DFT results

Formula & Symmetry & Functional & Result \\
\hline
CoNiSi & Pnma, #62 & r2SCAN meta-GGA & cell volume (12 atoms) 127.7 Å³; volume per atom 10.64 Å³ \\
MnNiAl$_4$ & I4/mmm, #139 & DFT (PBE) & cell volume 185.3 Å³; number of formula units Z 2 \\
Na3SbS4 & Cmc21 & r2SCAN meta-GGA & cell volume (Z = 4) 745.9 Å³ \\
NbPt3 & P63/mmc & MACE-MPA-0 (machine-learned potential) & cell volume 127.0 Å³; number of formula units Z 2; volume per atom 15.87 Å³ \\
ZnBeTe$_2$ & I-42d, #122 & r2SCAN+rVV10 & cell volume (Z = 4) 401.1 Å³; volume per atom 25.07 Å³ \\
anti-K2NiF4-type Ca$_4$As$_2$O & - & DFT (PBEsol) & cell volume 310.6 Å³; number of formula units Z 2; volume per atom 22.18 Å³ \\
chalcopyrite CdSiAs2 & I-42d & PET-OMAD-S (machine-learned potential) & cell volume (Z = 4) 379.8 Å³ \\
InAlBi$_2$ & P-4m2, #115 & PBEsol+D3(BJ)-ATM+SOC & cell volume 272.2 Å³; number of formula units Z 2 \\
CdBe2Se2S & Cc & r2SCAN meta-GGA & cell volume 465.5 Å³; number of atoms in the cell 24 \\
Mg$_2$ZnO$_3$ & Immm, #71 & HSE06 hybrid DFT & cell volume (12 atoms) 113.3 Å³; volume per atom 9.440 Å³ \\
Ruddlesden-Popper Ba2SnO4 & I4/mmm & PET-OMAD-S (machine-learned potential) & cell volume 227.9 Å³; number of atoms in the cell 14; volume per atom 16.28 Å³ \\
Sr$_3$BC$_2$H & P4/mmm, #123 & HSE06 hybrid DFT & cell volume (Z = 1) 129.4 Å³ \\